Crystal & Space group & System & Method & Remark & Result \\
\hline
TiVNi6 & P-6m2 & - & DFT-r2SCAN & - & unscreened plasma energy of the conduction electrons 2.53 eV; position of the lowest plasmon resonance 11.25 eV; −ε′/ε″ (633 nm) 0.02; solar absorptance at zero transmittance 35 %; light transmittance τ$_v$ of a 10 nm layer 10 %; energy width ΔE of the hyperbolic window 0.00 eV \\
BaYb$_2$Si$_3$O$_{10}$ & No. 11 & - & DFT-r2SCAN & - & average Bader volume per Ba atom 24.7 Å3; average Bader volume per Yb atom 12.5 Å3; average Bader volume per Si atom 2.8 Å3; average Bader volume per O atom 15.4 Å3 \\
Ag2Ga2TeSe3 & C2 & - & AMSET without the carriers' screening of phonons (r²SCAN's bands fitted to HSE06's, with spin-orbit coupling) & - & AMSET electron drift mobility at T = 600 K 257 cm² V⁻¹ s⁻¹; n-type Seebeck coefficient S (10¹⁹ cm⁻³, 600 K, AMSET) -143 uV/K; electron mobility μ$_e$ at 600 K along the second-highest-mobility axis (AMSET) 254 cm² V⁻¹ s⁻¹; intrinsic electron–polar-phonon scattering rate at 600 K 46.9 per ps; relative contribution of polar optical phonons to electron scattering in the pure crystal at 600 K 93 %; σ (AMSET, n$_e$ = 10¹⁹ cm⁻³, T = 600 K) 285 S/cm \\
LaNiF6 & R-3 & - & HSEsol & - & maximum local moment m$_{max}$ 2.27 μB; saturation magnetisation μ_0M_s 0.00 T; energy of the lowest non-ferromagnetic order relative to the ferromagnetic state -2 meV per magnetic atom \\
Ti-Fe-Rh compound Ti$_4$Fe$_3$Rh & No. 123 & - & r²SCAN+DMFT at 600 K with a fixed double counting & - & magnetic-ion contribution to the states at the poorer edge of the DMFT gap (0 if there is no gap or a wide band sets it) 0.00 % \\
C6H6O7 & P212121 & - & r²SCAN with spin–orbit coupling & - & r2SCAN band gap with spin-orbit coupling 4.91 eV \\
CdH$_{12}$TeO$_9$ & No. 146 & at 3 GPa & DFT-HSE06 & - & relative change in volume ΔV/V$_0$ -8.425 % \\
strontium titanium nitride SrTiN$_2$ & No. 129 & titanium self-interstitial & r²SCAN with HSE06 band edges & further charges may be stable & E(+1/0) - E$_{VBM}$ 1.95 eV; E$_{CBM}$ - E(+1/0) 0.01 eV \\
Ni$_3$(SeO$_3$)$_3$·H$_2$O & No. 2 & - & r²SCAN+U shifted to the HSE06 gap & - & refractive index n (λ → ∞) 1.86; high-frequency dielectric constant ε$_∞$ 3.45; n at 589 nm 1.89; zero-frequency electronic birefringence Δn(0) 0.061; birefringence Δn at 589 nm 0.065; reciprocal dispersive power 34 \\
strontium copper manganese selenide SrCuMnSe$_3$ & No. 11 & - & DFT-r2SCAN & - & net magnetic moment μ 0.7 Bohr magnetons per atom \\
NaHSO4 & P21/c & neutral H vacancy, H-rich & DFT-r2SCAN & - & unrelaxed defect formation energy 2.88 eV; Δμ$_{tot}$ 1 μB \\
silver magnesium oxide Ag$_2$MgO$_4$ & No. 88 & - & r²SCAN with spin–orbit coupling & The undoped crystal's own electrons and holes change the coefficient by 10 μV/K or more up to 10¹⁸ per cm³ at 900 K, and the second set's often at heavier doping and lower temperature too. Those values hang on the gap, and on giving electrons and holes the same relaxation time. r2SCAN usually makes a gap too narrow; The holes are so heavy that they may hop rather than move in bands, which the calculation assumes & intrinsic charge-carrier density (n$_i$, 900 K) 2.7e+17 cm^-3 \\